| compound | space group | system | theory | remark | maximum drift velocity of electrons [10⁷ cm/s] | field at which electrons reach 90% of their maximum velocity [kV/cm] | fall of the electrons' velocity between the field of its maximum and twice that field [%] | drift velocity of electrons at 100 kV/cm [10⁷ cm/s] | mean energy of electrons at 100 kV/cm [eV] | mean velocity of electrons over their first 50 nm at 100 kV/cm [10⁷ cm/s] |
|---|---|---|---|---|---|---|---|---|---|---|
| HgAg₂SiSe₃S | Cm | bands: hse06, direction: fastest, kelvin: 300, field: 100, length: 50, deformation: 0.6 | ensemble Monte Carlo (on r2SCAN's valleys corrected by HSE06, with an input set by hand) | with an input chosen by hand, with imaginary phonons left out | 1.352 | 24 | 19 | 0.92 | 0.709 | 2.82 |